First-principles data

KPbAcO3 (space group P2_1/m, no. 11) was studied in r²SCAN+rVV10, where its ΔHf equals -2.27 eV/atom.
BaCuCl3 (space group P2_1/c, no. 14) was studied in r²SCAN+rVV10, where its me* equals 0.82 m_0.
Within r²SCAN+rVV10, TlCaVO4 (space group P2_1/m, no. 11) is found to have a ΔHf of -2.53 eV/atom.
HfPd14Cu (space group P4/mmm, no. 123) was studied in r2SCAN, where its ε2^inter(0.5 eV) equals 100, its ε2^inter(0.75 eV) equals 70, its ε2^inter(1 eV) equals 50, its ε2^inter(1.25 eV) equals 40, its ε2^inter(1.5 eV) equals 31 and its ε2^inter(2 eV) equals 18.
Ce2ZrSe5 (space group Pnma, no. 62) was studied in r²SCAN shifted to the HSE06 gap, where its refractive index along the a axis at 589 nm equals 3.30, its refractive index n along [010] at λ = 589 nm equals 3.44 and its c-axis refractive index at 589 nm equals 3.31.
Ba vacancy in yavapaiite-type BaGe(PO4)2 (space group C2/m) (in the growth that favours it most) was studied in r²SCAN with HSE06 band edges, where its midgap formation energy equals 0.34 eV.
a-La0.4Si0.37Y0.17Ti0.06O1.025N0.46 was studied in a learned potential, where its density equals 4.904 g/cm^3, its number density (ρN) equals 68.693 atoms/nm³ and its mean cationic coordination number equals 5.697.
Within r²SCAN+rVV10, C4H11NO2S (space group Pmn2_1, no. 31) is found to have a 2p-projected electron count per C site in the occupied bands of 3.3, a barycentre of the filled part of the C 2p band referenced to the valence band edge Ev of -3.39 eV, a 1s-projected electron count per H site in the occupied bands of 0.7, a barycentre of the filled part of the H 1s band referenced to the valence band edge Ev of -4.85 eV, a 2p-projected electron count per O site in the occupied bands of 4.8 and a barycentre of the filled part of the O 2p band referenced to the valence band edge Ev of -2.39 eV.
Ag7ZnCr8Hf8S32 (space group Fmm2, no. 42) was studied in r2SCAN (remark: the magnetic order is undecided), where its net spin moment equals 0.43 μB per atom.
HfNbCSe (space group P-6m2, no. 187) was studied in mBEEF, where its electronic DOS in a window of about ±0.4 eV centered on the Fermi energy equals 0.325 states/eV per atom.
Within r2SCAN, SmCuPb (space group P6_3mc, no. 186) is found to have a density of 10.02 g/cm^3, a decomposition energy (negative if stable) of 26 meV per atom and a DOS at the Fermi level of 0.13 per eV per atom.
Within HSE06, Rb2ThPaTe4 (space group P2/m, no. 10) is found to have a calculated band gap Eg of 0.00 eV.
ZnIn2O4 (space group Pnma, no. 62) (at 300 K) was studied in r2SCAN, where its lattice thermal conductivity κL of an individual 100 nm crystallite along the a axis equals 3.5 W/(m·K), its κL along b in a single 100 nm grain equals 6.9 W/(m·K) and its c-axis lattice thermal conductivity of a single 100 nm grain equals 2.5 W/(m·K).
Bi3Te4 (space group C2/m) was studied in r²SCAN+rVV10, where its real part of the dielectric constant at a wavelength of 633 nm equals 18 and its ε2 at 633 nm equals 32.
NbPt (space group Pmma, no. 51) (+1.6% uniaxial strain along [001]) was studied in HSE06, where its calculated band gap Eg equals 0.00 eV. In the lab, unstrained NbPt (phase not stated) shows a band gap of 0 eV (a metal, no gap).
Within r²SCAN+rVV10 with HSE06 band edges, Co on Sb's site in orthorhombic Sb2Se3 (space group Pnma) (site 4c at 0.36 0.25 0.96, in the growth that favours it most) is found to have a formation energy at the VBM for charge state +2 of 1.12 eV, a formation energy at the VBM for charge state +1 of 1.09 eV, a formation energy at the VBM for charge state 0 of 1.21 eV, a formation energy at the VBM for charge state -1 of 1.67 eV, a formation energy at the VBM for charge state -2 of 3.02 eV and a formation energy at the VBM for charge state -3 of 4.42 eV.
Within r²SCAN+rVV10, C12H15ClN4O8 (space group P-1, no. 2) is found to have a H–N nearest-neighbor distance of 1.05 Å, a C–H nearest-neighbor distance of 1.08 Å, an O–N nearest-neighbor distance of 1.23 Å, a C–O nearest-neighbor distance of 1.24 Å, a C–C nearest-neighbor distance of 1.37 Å and a C–Cl nearest-neighbor distance of 1.81 Å.
GdMgFe2O6 (space group P1, no. 1) was studied in HSE06, where its largest magnitude of the magnetisation integrated over one Gd-centred atomic sphere equals 6.86 μB, its largest magnitude of the magnetisation integrated over one Fe-centred atomic sphere equals 3.93 μB and its largest magnitude of the magnetisation integrated over one O-centred atomic sphere equals 0.14 μB.
Cmc21 WP2(010) on P63/mmc Na3Sb(10-11) was studied in r²SCAN+rVV10 with HSE06 band edges (remark: this method failed a lab check: a barrier's change between two metals on one substrate), where its n-type Schottky barrier equals 0.26 eV and its p-type Schottky barrier equals 0.63 eV.
Within PBEsol, Sr2LuAgF8 (space group I4/mmm) is found to have a me* of 0.57 m_0.
Within r²SCAN, against HSE06's band edges, an O-site vacancy (V_O) in MgCdO2 (space group R-3m, no. 166) is found to have a depth of the donor charge transition level from the CBM of 0.65 eV and an ionization energy of the deepest defect level, measured from the nearer band edge of 0.88 eV.
Li4TlF7 (space group F-43m, no. 216) was studied in r2SCAN, where its me* equals 0.89 m_0.
RhGeS (space group P2_1/c, no. 14) was studied in PBEsol (remark: doubtful: so small a gap may close between the k-points), where its optical transition energy (median) equals 2.431 eV.
CsSr2TaO5 (space group Immm) was studied in HSE06, where its calculated smallest valence-to-conduction band separation at the same k-point equals 5.03 eV, its calculated band-gap energy (incl. SOC) equals 4.88 eV and its calculated smallest direct gap including spin–orbit coupling (SOC) equals 4.96 eV.